When Co$_3$CrO$_4$(OH)$_4$ (P2$_1$2$_1$2$_1$, orthorhombic) is calculated with r2SCAN+rVV10, the largest atom-resolved magnetic moment is 2.34 μB, the magnetic polarization J is 0.00 T and the energy change from FM to the most stable non-FM ordering is -5 meV per magnetic atom. When KRuIrO$_6$ (P312, trigonal) is calculated with r2SCAN, the largest atom-resolved magnetic moment is 1.16 μB and the magnetic polarization J is 0.00 T. We ran r2SCAN+rVV10 on Na$_2$NiBr$_4$ (Cmmm, orthorhombic) and found that its largest atom-resolved magnetic moment is 1.57 μB, its magnetic polarization J is 0.00 T and its energy change from FM to the most stable non-FM ordering is -2 meV per magnetic atom. We ran r2SCAN+U on CuMnGa$_2$O$_5$ (C2/m, monoclinic) and found that its largest atom-resolved magnetic moment is 3.98 μB, its magnetic polarization J is 0.00 T and its energy change from FM to the most stable non-FM ordering is -11 meV per magnetic atom. When CaFeF$_6$ (P2$_1$/c, monoclinic) is calculated with r2SCAN+U (remark: the magnetic order is undecided), the largest atom-resolved magnetic moment is 3.28 μB, the magnetic polarization J is 0.00 T and the energy change from FM to the most stable non-FM ordering is 0.0 meV per magnetic atom. We ran r2SCAN on Gd$_2$LuScS$_6$ (P2$_1$/c, monoclinic) (remark: the magnetic order is undecided) and found that its largest atom-resolved magnetic moment is 6.98 μB, its magnetic polarization J is 0.00 T and its energy change from FM to the most stable non-FM ordering is 0.0 meV per magnetic atom. We ran r2SCAN on Pa$_3$NbS$_4$ (Pm-3m, cubic) and found that its largest atom-resolved magnetic moment is 0.64 μB, its magnetic polarization J is 0.10 T, its absolute spin polarisation at the Fermi level is 18 % and its energy change from FM to the most stable non-FM ordering is 26 meV per magnetic atom. We ran r2SCAN+U on LiNiIrO4 (Imma) and found that its largest atom-resolved magnetic moment is 1.56 μB and its magnetic polarization J is 0.00 T. We ran r2SCAN+U on La$_3$CuMn$_4$O$_{12}$ (R32, rhombohedral) and found that its largest atom-resolved magnetic moment is 3.29 μB, its magnetic polarization J is 0.72 T, its absolute spin polarisation at the Fermi level is 100 % and its energy change from FM to the most stable non-FM ordering is 53 meV per magnetic atom. When manganese dihydride (Fm-3m, cubic) is calculated with r2SCAN, the largest atom-resolved magnetic moment is 2.64 μB, the magnetic polarization J is 1.88 T, the absolute spin polarisation at the Fermi level is 92 % and the energy change from FM to the most stable non-FM ordering is 108 meV per magnetic atom. When ZrCoGe (P4/nmm, tetragonal) is calculated with r2SCAN, the largest atom-resolved magnetic moment is 0.97 μB, the magnetic polarization J is 0.21 T, the absolute spin polarisation at the Fermi level is 23 % and the energy change from FM to the most stable non-FM ordering is 12 meV per magnetic atom. When Cs$_2$MnCl$_6$ (Fm-3m, cubic) is calculated with r2SCAN+U+rVV10, the largest atom-resolved magnetic moment is 3.17 μB, the magnetic polarization J is 0.00 T and the energy change from FM to the most stable non-FM ordering is -2 meV per magnetic atom. When tantalum tribromide (P-62m, hexagonal) is calculated with r2SCAN+rVV10, the largest atom-resolved magnetic moment is 0.51 μB, the magnetic polarization J is 0.00 T and the energy change from FM to the most stable non-FM ordering is -12 meV per magnetic atom. When Li2Co2(SO4)3 (C2) is calculated with r2SCAN+U, the largest atom-resolved magnetic moment is 2.55 μB, the magnetic polarization J is 0.00 T and the energy change from FM to the most stable non-FM ordering is -1 meV per magnetic atom. We ran r2SCAN+U on Li$_2$CoO$_3$ (Fddd, orthorhombic) and found that its largest atom-resolved magnetic moment is 0.94 μB, its magnetic polarization J is 0.00 T and its energy change from FM to the most stable non-FM ordering is -5 meV per magnetic atom.